DFT results

1. ScAs (Cmcm): GGA-PBEsol unit cell volume (Z = 8) 322.6 Å³